Calculated properties

- stannite-type GaZn2CuS4: PET-MAD-S 1.6+D3(BJ) (machine-learned potential) unit cell volume 300.7 Å³, number of atoms in the cell 16
- Y3Sc5Ni8 (Pm-3m): r2SCAN unit cell volume (16 atoms) 270.7 Å³
- HfUN2 (R-3m): r2SCAN unit cell volume (hexagonal axes, 12 atoms) 157.0 Å³, volume per atom 13.08 Å³
- D022 GaMn3: PET-OMat-S (machine-learned potential) unit cell volume (8 atoms) 99.60 Å³
- Ga4InI5 (Immm): r²SCAN+rVV10 unit cell volume 711.0 Å³, number of formula units Z 2
- RaSr2P2 (P-3m1): r²SCAN+rVV10 unit cell volume (5 atoms) 175.8 Å³
- CdKBSe3 (Cc): r²SCAN+rVV10 unit cell volume 620.6 Å³, number of atoms in the cell 24
- CdGa4As4Se (R3m): CHGNet 0.3.0+D3(BJ) (machine-learned potential) unit cell volume (hexagonal axes, Z = 3) 705.9 Å³
- LaLuCo2Si2 (Imma): HISS unit cell volume 442.4 Å³, number of atoms in the cell 24
- In2Ni3Ag (P-6m2): PBE unit cell volume (Z = 1) 104.0 Å³
- Ta3Se2S4 (P3m1): r²SCAN+rVV10 unit cell volume (9 atoms) 189.9 Å³
- Hg5Se2Te3 (Immm): PET-OMat-S (machine-learned potential) unit cell volume 546.4 Å³, number of atoms in the cell 20, volume per atom 27.32 Å³
- ScK3Cl6 (Fm-3m): PBEsol unit cell volume (40 atoms) 1220 Å³, volume per atom 30.49 Å³
- Ti3Si3N8 (Pm): WC unit cell volume (Z = 1) 168.5 Å³
- NbP (niobium phosphide) (I4_1md): PET-MAD-S 1.6+D3(BJ) (machine-learned potential) unit cell volume (Z = 4) 125.6 Å³
- CoPr3O6 (Cmc2_1): r²SCAN+U unit cell volume 614.8 Å³, number of formula units Z 4
- Nb3Sb (Pm-3n): r2SCAN unit cell volume (8 atoms) 147.3 Å³
- V2NbB6 (P6/mmm): WC unit cell volume (Z = 1) 74.26 Å³
- Ti7VS24 (Cm): r²SCAN+rVV10 unit cell volume (Z = 2) 1181 Å³
- Sn2Pt15Ta2Tm (I4/mmm): r2SCAN unit cell volume 645.2 Å³, number of formula units Z 2
- NiSr2BaS2O2 (P1): PBEsol unit cell volume 352.9 Å³, number of atoms in the cell 16
- ZrSiC2 (P6_3mc): PET-OMat-S (machine-learned potential) unit cell volume 108.5 Å³, number of atoms in the cell 8
- Al2PSb (Pm): PET-MAD-S 1.6 (machine-learned potential) unit cell volume (12 atoms) 295.5 Å³, volume per atom 24.63 Å³
- AlPtTa (F-43m): EAM (force field) unit cell volume 227.4 Å³, number of atoms in the cell 12
- TlCdSbCl6 (P312): PET-OMat-S (machine-learned potential) unit cell volume (Z = 1) 299.0 Å³
- Ga2NP (P3m1): PET-OMAD-S (machine-learned potential) unit cell volume (4 atoms) 61.96 Å³
- In3PtLa (Fmm2): MACE-MPA-0 (machine-learned potential) unit cell volume 504.4 Å³, number of atoms in the cell 20
- BiZrSc (I4/mmm): r²SCAN+rVV10 unit cell volume (12 atoms) 287.6 Å³
- In3Sc2Ca (P4/mmm): r2SCAN unit cell volume 145.1 Å³, number of formula units Z 1
- HfH2SeS (C2/m): HSE06+D3(BJ) unit cell volume (20 atoms) 377.4 Å³, volume per atom 18.87 Å³
- AlNdO2S (Pmmn): PBE unit cell volume 167.3 Å³, number of formula units Z 2
- W2CoYO8 (P-1): r²SCAN+U unit cell volume 279.6 Å³, number of atoms in the cell 24